r2SCAN + SOC predicts that Li3CuO3 in P42/mnm (remark: The undoped crystal's own electrons and holes change the coefficient by 10 μV/K or more up to 10¹⁸ per cm³ at 900 K, and the second set's often at heavier doping and lower temperature too. Those values hang on the gap, and on giving electrons and holes the same relaxation time. r2SCAN usually makes a gap too narrow; The holes are so heavy that they may hop rather than move in bands, which the calculation assumes) has an intrinsic Seebeck coefficient at 900 K of -659 μV K⁻¹. DFT-r2SCAN predicts that AlZnY2 in P4/mmm has a modulus of rigidity of 43.7 GPa, a Young modulus of 108 GPa, a Poisson's ratio (μ) of 0.23, a calculated density of 4.87 g/cm3, a bulk modulus under hydrostatic loading of 66.4 GPa and an elastic anisotropy index Aᵁ of 1.2. DFT-r2SCAN gives Au2LuCsSb2 in P63/mmc an E_f of -0.74 eV per atom. MACE-MPA-0 (machine-learned potential) predicts that FeCrSr4O6 in C2/m (+1.6% uniaxial deformation along [001]) has a strain-induced change in total energy of 0.864 meV per atom and an axial stress under uniaxial loading (tensile positive) of 1.206 GPa. r2SCAN+U shifted to the HSE06 gap gives VPbF5 in I4/m a direct absorption onset at α = 1 μm⁻¹ of 3.62 eV, a theoretical energy difference ΔE (absorption onset minus band gap) of 0.75 eV, a direct absorption onset at α = 10 μm⁻¹ of 3.66 eV, a direct absorption coefficient at 589 nm of 0.00 per μm and an ideal solar cell efficiency for a 0.5 μm thick absorber with direct absorption only of 0.7 %. r2SCAN+rVV10 gives Al(111) on KBr(110) (rock salt structure) (remark: this method failed a lab check: a work of adhesion's change between two substrates) a separation work of 0.310 J/m2, an interfacial work of adhesion (bounded above by 2γ of the metal) of 0.312 J/m2 and a Young's contact angle of 134 °. DFT-r2SCAN predicts that CuHoS2 in Pnma (calculated at 300 K) has a 100 × F_cubic/F_harmonic at classical thermal displacements of 22, a percentage of the inverse lifetime of heat-carrying phonons due to four-phonon collisions of 18 and a percentage of lattice thermal conductivity from wave-like tunnelling of 9. DFT-r2SCAN gives Sc3PdSe in Cmcm a mean Bader atomic volume of scandium of 13.8 Å3, a mean Bader atomic volume of palladium of 36.1 Å3 and a mean Bader atomic volume of selenium of 29.0 Å3. r2SCAN with HSE06 band edges predicts that Ca_i in CaGe4O9 in C2 (defect formation energy minimized over growth conditions) (remark: further charges may be stable) has a ΔE_f(q = +2) with the Fermi energy at the VBM of -6.50 eV. DFT-r2SCAN gives Ti2MgS4 in C2/m a mean Bader atomic volume of magnesium of 5.6 Å3, a mean Bader atomic volume of titanium of 9.5 Å3 and a mean Bader atomic volume of sulfur of 26.0 Å3. r2SCAN+rVV10 predicts that C3H9Cl2CuNO2 in P21/c has an electron density-of-states effective mass of 11 m_0, an effective density of states at the conduction band edge at 300 K of 9.7e+20 cm^-3, an E(next same-spin CB) − E(lowest CB) of 0.00 eV, a spin splitting between the conduction band edges of 3.16 eV, an effective mass of a hole (m*_h) of 4.6 m_0 and a hole DOS mass m_dh of 5.5 m_0. DFT-r2SCAN predicts that Al6Fe6Mg in Immm has a V_zz at the Mg nucleus of -0.38 ×10²¹ V/m², an EFG asymmetry parameter η at the Mg site of 0.99, a magnitude of e²qQ/h at the Mg site of 1.81 MHz and a highest pure quadrupole resonance frequency of magnesium of 0.481 MHz. DFT-r2SCAN gives Pd2Ti2Hf in I4/mmm a modulus of rigidity of 49.1 GPa, a Young modulus of 133 GPa, a Poisson's ratio (μ) of 0.35, a calculated density of 9.71 g/cm3 and a bulk modulus under hydrostatic loading of 146 GPa. DFT-r2SCAN predicts that Rb2PbC2O6 in R-3m has an electron effective mass of 0.68 m_0. DFT-r2SCAN predicts that In6Ir4La in I-42m has a bulk elastic modulus of 121 GPa. r2SCAN+rVV10 predicts that C5H13ClN2O2 in P21 has a valence-band hole effective mass at an angle of 3° to a of 12 m_0, a b-axis hole effective mass of 17 m_0 and a hole effective mass at 3° from the normal to the ab plane of 28 m_0. DFT-PBEsol gives ordered In0.5Ga0.5P0.25As0.75 in R3m (+2% biaxial strain parallel to (10-10)) (remark: without LO-TO splitting) a top zone-centre optical mode of 307 1/cm. DFT-r2SCAN gives In5PtPdBa in Imm2 an ε_1 at 633 nm of -11 and an imaginary part of the relative permittivity at 633 nm of 19. DFT-HSE06 gives CoZnON in P4/nmm an ε_inf of 6.30, a n of 2.51, a Δn of 0.250, a sub-gap reflectivity R of 0.185 and an electronic dipole polarizability of 7.22 Å³ per formula unit. DFT-HSE06 gives Rb2PbSe2O8 in R-3m an ε_inf of 2.96, a n of 1.72, a Δn of 0.080, a sub-gap reflectivity R of 0.070 and an electronic dipole polarizability of 20.0 Å³ per formula unit. HISS predicts that Sc3Ni2Zn in P4/mmm has a cell volume per atom of 16.6 Å^3/atom. r2SCAN+rVV10 predicts that Fm-3m Mg2Si(111) grown on Fd-3m Si(111) has a minimum distance across the interface d_min of 2.52 angstrom. DFT-r2SCAN gives VZr2SrN5 in P21/m a cell volume per atom of 12.5 Å^3/atom. r2SCAN+rVV10 predicts that C4H20B20Te4 in P-1 has a stiffness matrix element C44 of 12.9 GPa, a stiffness matrix element C55 of 9.4 GPa, a stiffness matrix element C66 of 6.8 GPa, a stiffness matrix element C14 of -2.3 GPa, a stiffness matrix element C15 of -1.0 GPa and a stiffness matrix element C16 of 1.6 GPa. r2SCAN+rVV10 gives K2N3 in Fdd2 a position of the reflectivity dip of 560 nm and a dip reflectance of 25 %. DFT-r2SCAN predicts that a dilute solid solution of magnesium in GaRu5Sc2Si2 in P4/mbm (remark: it replaces Sc) has an enthalpy of dissolution per solute atom at saturation of 0.29 eV and a solute-induced volume change of -1.6 Å³ per solute atom. r2SCAN+rVV10 gives AgSb3 in R-3m a R(450 nm) of 83 %, a R(550 nm) of 82 %, a R(633 nm) of 81 % and a R(650 nm) of 81 %. r2SCAN+U gives MnBe2SrF8 in C2/m a valence band edge splitting ΔE_v between spin channels of 2.59 eV and an opposite-spin CBM relative to the overall CBM of 0.23 eV. DFT-r2SCAN gives Mg2Ni3Ga4 in Fmmm a mean Bader atomic volume of magnesium of 6.0 Å3, a mean Bader atomic volume of nickel of 15.1 Å3 and a mean Bader atomic volume of gallium of 18.6 Å3. DFT-r2SCAN gives AuScAs2 in P4/nmm a mean Bader atomic volume of scandium of 11.2 Å3, a mean Bader atomic volume of gold of 19.2 Å3 and a mean Bader atomic volume of arsenic of 22.2 Å3. DFT-PBEsol gives RuWMoO8 in Cm (-0.75% biaxial strain in the (100) plane) a N(E) within ~0.4 eV of E_F of 0.246 states/eV per atom, a strain-induced change in total energy of 2.479 meV per atom and a mean biaxial stress (tension positive) of -3.605 GPa. DFT-r2SCAN predicts that CeBaN2(11-20) surface in P63/mmc (7.3 Å thick layer) has a conduction band minimum below the vacuum level of 1.02 eV.